Calculated properties

Compound & Symmetry & Functional & Energy barrier for interlayer sliding [meV/Å^2] & Interlayer slip barrier (harder-to-shear interface if there are two) [meV/Å^2] \\
\hline
4H-tin disulfide & - & r2SCAN+rVV10 & 1.51 & 1.51 \\
vanadium disulfide & R3 & r2SCAN+rVV10 & 0.24 & 0.28 \\
Ba$_{2}$Pt & R$\bar{3}$m & r2SCAN+rVV10 & 0.81 & 0.81 \\
HfTeSe$_{4}$ & P2/m & r2SCAN+rVV10 & 1.79 & 1.79 \\
AgV$_{2}$Se$_{4}$ & P3m1 & r2SCAN+rVV10 & 1.34 & 1.34 \\
Rb$_{2}$La$_{2}$S$_{3}$ & R$\bar{3}$m & vdW-DF-cx & 0.11 & 0.11 \\